Computed values

Task: estimate the HSE06 result for monoclinic Cu2LiCs2Br6 (C2/m, No. 12).
Answer: largest unsigned sphere-projected magnetic moment among copper sites 0.28 μ_B

Q: What does HSE06 give for orthorhombic CrGaCsF6 (Imma, No. 74)?
A: The largest unsigned sphere-projected magnetic moment among chromium sites is 3.15 μ_B.

Q: What does HSE06 give for trigonal MoPaCeO6 (P-31c, No. 163)?
A: The largest unsigned sphere-projected magnetic moment among molybdenum sites is 1.57 μ_B and the largest unsigned sphere-projected magnetic moment among cerium sites is 0.23 μ_B.